At the r2SCAN+rVV10 level, orthorhombic IrZrYO6 (space group Pca21, no. 29) shows a calculated minimum vertical gap between the valence and conduction bands of 0.57 eV.
At the r2SCAN level, CsPbTa6Cl18 (space group P-31c) shows an EFG V_zz (Ta) of -21.4 ×10²¹ V/m², a (V_xx − V_yy)/V_zz at the Ta site of 0.04, an absolute value of the nuclear quadrupole coupling constant of tantalum of 1638 MHz and a highest ν_NQR(Ta) of 351 MHz.
According to r2SCAN, cubic AlRuNiMn (space group F-43m, no. 216) has a σ_abs/V for a small spherical nanoparticle in water at λ = 400–700 nm of 12 μm²/μm³ and a σ_abs/V for a small spherical nanoparticle in water at λ = 700–1350 nm of 3.0 μm²/μm³.
According to PET-OMAD-S (machine-learned potential), hexagonal GaPt2Zn4Si (space group P-6m2, no. 187) has a Voigt–Reuss–Hill shear modulus of 42.24 GPa, an isotropic Young's modulus in the Voigt–Reuss–Hill (VRH) scheme of 114.5 GPa, a stiffness matrix element C11 of 219.3 GPa, a stiffness matrix element C12 of 138.1 GPa, a stiffness matrix element C13 of 64.94 GPa and a stiffness matrix element C33 of 221.4 GPa.
At the HSE06 level, Ga substituting for Zn in RuRhZnSn (space group F-43m) (1 in 8) shows a density of states N(E) averaged over approximately E_F ± 0.4 eV of 0.218 states/eV per atom.
According to r2SCAN, Sr8Ni (space group Fm-3m) has a bulk modulus (K) of 13.0 GPa.
At the PBEsol level, Rb2PdF2Br2 (space group Pmm2) (on the lattice of Rb2PdF2Cl2) shows a min. optical phonon freq. at Γ (imag. as negative) of 54.90 cm^-1.
At the r2SCAN+rVV10 level, orthorhombic SnCa2S4 (space group Pnma, no. 62) shows a Sn 5s orbital occupancy per atom of 1.1, a barycentre of the filled part of the Sn 5s band referenced to the valence band edge E_v of -7.87 eV, a Sn 5p orbital occupancy per atom of 2.0, a S 3p orbital occupancy per atom of 5.0 and a barycentre of the filled part of the S 3p band referenced to the valence band edge E_v of -1.41 eV.